Calculated properties

AsMoNaO6 (space group Pca2_1) by r²SCAN → maximum thickness-extensional electromechanical coupling k_t² 0.0 %, highest longitudinal piezoelectric charge constant 0.5 pC/N, maximum longitudinal piezoelectric stress coefficient 0.03 C/m2, maximum effective transverse piezoelectric coefficient e31,f 0.04 C/m2, highest longitudinal piezoelectric g constant 5.3 mV m/N, maximum piezoelectric energy-harvesting FOM (e31,f)²/(ε_0ε_r) 0.0 GPa
CaLiN2Y (space group P3m1) by r2SCAN+rVV10 → maximum thickness-extensional electromechanical coupling k_t² 4.1 %, highest longitudinal piezoelectric charge constant 13.8 pC/N, maximum longitudinal piezoelectric stress coefficient 1.23 C/m2, maximum effective transverse piezoelectric coefficient e31,f 1.39 C/m2, highest longitudinal piezoelectric g constant 61.0 mV m/N, maximum piezoelectric energy-harvesting FOM (e31,f)²/(ε_0ε_r) 8.4 GPa
B4 magnesium monosulfide by r2SCAN+rVV10 → maximum thickness-extensional electromechanical coupling k_t² 7.6 %, highest longitudinal piezoelectric charge constant 13.7 pC/N, maximum longitudinal piezoelectric stress coefficient 0.65 C/m2, maximum effective transverse piezoelectric coefficient e31,f 0.60 C/m2, highest longitudinal piezoelectric g constant 192.5 mV m/N, maximum piezoelectric energy-harvesting FOM (e31,f)²/(ε_0ε_r) 5.7 GPa
AlNaS4Si (space group I-4) by r²SCAN → maximum thickness-extensional electromechanical coupling k_t² 3.6 %, maximum longitudinal piezoelectric stress coefficient 0.33 C/m2, maximum effective transverse piezoelectric coefficient e31,f 0.63 C/m2, maximum piezoelectric energy-harvesting FOM (e31,f)²/(ε_0ε_r) 6.0 GPa, hydrostatic piezoelectric charge coefficient 0.0 pC/N, largest squared coupling factor of the thickness-shear mode 16.2 %
CaGaAlS4 (space group I-4) by r²SCAN → maximum thickness-extensional electromechanical coupling k_t² 7.8 %, highest longitudinal piezoelectric charge constant 21.3 pC/N, maximum longitudinal piezoelectric stress coefficient 0.66 C/m2, maximum effective transverse piezoelectric coefficient e31,f 1.17 C/m2, highest longitudinal piezoelectric g constant 192.3 mV m/N, maximum piezoelectric energy-harvesting FOM (e31,f)²/(ε_0ε_r) 13.1 GPa
calcium thioaluminate (space group I-4) by r²SCAN → maximum thickness-extensional electromechanical coupling k_t² 10.3 %, highest longitudinal piezoelectric charge constant 30.3 pC/N, maximum longitudinal piezoelectric stress coefficient 0.73 C/m2, highest longitudinal piezoelectric g constant 254.0 mV m/N, hydrostatic piezoelectric charge coefficient 0.0 pC/N, largest shear piezoelectric strain constant 126.1 pC/N
Ba4O3(O2) (space group Pm) by r²SCAN → maximum thickness-extensional electromechanical coupling k_t² 10.6 %, highest longitudinal piezoelectric charge constant 22.6 pC/N, maximum longitudinal piezoelectric stress coefficient 1.41 C/m2, maximum effective transverse piezoelectric coefficient e31,f 1.03 C/m2, highest longitudinal piezoelectric g constant 102.9 mV m/N, maximum piezoelectric energy-harvesting FOM (e31,f)²/(ε_0ε_r) 5.1 GPa
Cl3NO3Zn2 (space group C2) by r2SCAN+rVV10 → maximum thickness-extensional electromechanical coupling k_t² 4.0 %, highest longitudinal piezoelectric charge constant 12.9 pC/N, maximum longitudinal piezoelectric stress coefficient 0.22 C/m2, highest longitudinal piezoelectric g constant 306.5 mV m/N, hydrostatic piezoelectric charge coefficient 4.9 pC/N, largest shear piezoelectric strain constant 32.5 pC/N
GeO8Si3 (space group C2) by r²SCAN → maximum thickness-extensional electromechanical coupling k_t² 0.5 %, highest longitudinal piezoelectric charge constant 1.4 pC/N, maximum longitudinal piezoelectric stress coefficient 0.09 C/m2, maximum effective transverse piezoelectric coefficient e31,f 0.11 C/m2, highest longitudinal piezoelectric g constant 36.7 mV m/N, maximum piezoelectric energy-harvesting FOM (e31,f)²/(ε_0ε_r) 0.3 GPa